DFT results

WSiC2 (space group Pmn2_1, #31) by PET-OMAD-S (machine-learned potential) -> unit cell volume 92.01 Å³, number of formula units Z 2
hafnium tungsten carbide HfWC2 (space group R-3m, #166) by r2SCAN meta-GGA -> volume of the conventional unit cell (hexagonal axes) 135.1 Å³, number of formula units Z 3
ScAlO3 (scandium aluminate) (space group Cm, #8) by DFT (PBE) -> conventional cell volume (20 atoms) 228.7 Å³
thorium telluride Th4Te5 (space group I4/m, #87) by r2SCAN meta-GGA -> conventional cell volume 604.3 Å³, number of atoms in the cell 18, volume per atom 33.57 Å³
KSbP2S6 (space group P2_1, #4) by r2SCAN meta-GGA -> volume of the unit cell 513.2 Å³, number of atoms in the cell 20
MgAl2S4 (magnesium thioaluminate) (space group I-42m, #121) by DFT (PBEsol) -> cell volume V (14 atoms) 300.1 Å³, volume per atom 21.44 Å³
iron nickel germanide Fe4Ni15Ge (space group Cm, #8) by r2SCAN meta-GGA -> cell volume V 874.4 Å³, number of formula units Z 4
silver bismuth sulfide AgBiS (space group Pnma, #62) by r2SCAN+rVV10 -> cell volume (12 atoms) 331.7 Å³
VWSn intermetallic (space group I4/mmm, #139) by DFT (PBEsol) -> volume of the conventional unit cell 211.2 Å³, number of atoms in the cell 12
alpha-molybdenum trichloride (space group C2/m, #12) by r2SCAN+U+rVV10 -> cell volume (16 atoms) 389.9 Å³
indium gallium nitride InGaN2 (space group P3m1, #156) by DFT (PBEsol) -> cell volume V 53.59 Å³, number of formula units Z 1
lanthanum gadolinium molybdenum oxide LaGd7Mo12O48 (space group Cm, #8) by r2SCAN meta-GGA -> unit-cell volume 2385 Å³, number of atoms in the cell 136